With r2SCAN meta-GGA, we obtain for Sc4Rh2Pt [R-3m, No. 166] a states at the Fermi level per eV per atom of its element (Sc 3d) of 0.52, a states at the Fermi level per eV per atom of its element (Rh 4d) of 0.14 and a states at the Fermi level per eV per atom of its element (Pt 5d) of 0.050.
Calculations on Zn4TaNbO9 [P3c1] with DFT (PBEsol) (remark: doubtful) yield a hole mass (harmonic mean over directions) of 1.469 m_e.
Calculations on the (100) face of Si2GeSn [P2/m, No. 10] (13.3 Å film, hydrogen-capped) with HISS+SOC yield a calculated smallest direct gap of 0.879 eV.
With r2SCAN meta-GGA, we obtain for MgIn2S4 [P4122] an energy above hull of 0.0 meV/atom, a cohesive energy of 3.66 eV/atom and a density of 4.07 g/cm³. When MgIn2S4 (spinel, Fd-3m) is measured, the density is 4.132 g/cm³ (X-ray density).
Calculations on Sn3Te4 [R-3m] with r²SCAN+rVV10, from the Fermi surface yield a mean plasma frequency of 3.27 eV.
Calculations on TiVGaC [P-3m1] with r2SCAN meta-GGA yield a states at the Fermi level per eV per atom of its element (Ti 3d) of 0.42, a states at the Fermi level per eV per atom of its element (V 3d) of 0.74, a states at the Fermi level per eV per atom of its element (Ga 4s) of 0.008, a states at the Fermi level per eV per atom of its element (Ga 4p) of 0.12 and a states at the Fermi level per eV per atom of its element (C 2p) of 0.025.
Calculations on scheelite calcium wolframate with HSEsol yield a static permittivity of 10. In the lab, it shows a static permittivity of 10 (ceramic, microwave frequency, sintered 1150 C).
Calculations on Ru2MnAl [P4/mmm, No. 123] with r²SCAN+SOC yield a magnetic anisotropy constant of -1.03 MJ/m³ and a magnetic anisotropy energy of -0.34 meV per magnetic atom.
With HSE06+SOC, we obtain for ZnMoN2 [P63mc, No. 186] a undoped Seebeck coefficient (a, 600 K) of -48 μV/K, a undoped Seebeck coefficient (a, 900 K) of -47 μV/K, a undoped Seebeck coefficient (c, 600 K) of -230 μV/K and a undoped Seebeck coefficient (c, 900 K) of -190 μV/K.
Calculations on AgMg2InTe4 [I-42m, No. 121] with r2SCAN meta-GGA yield a net moment of 0.0 μB per atom.
Calculations on n-type carriers in SrGa2P2 [R-3m, No. 166] with HSE06+SOC yield a Seebeck coefficient at 300 K (doping 1e+18 per cm³) of -520 μV/K, a Seebeck coefficient at 300 K (doping 1e+19 per cm³) of -324 μV/K, a Seebeck coefficient at 300 K (doping 1e+20 per cm³) of -144 μV/K and a Seebeck coefficient at 300 K (doping 1e+21 per cm³) of -38 μV/K.
Calculations on Ti4NbC4 [I4/m, No. 87] with r2SCAN meta-GGA yield an interband ε2 (0.5 eV) of 34, an interband ε2 (0.75 eV) of 20, an interband ε2 (1 eV) of 22, an interband ε2 (1.25 eV) of 29, an interband ε2 (1.5 eV) of 25 and an interband ε2 (2 eV) of 23.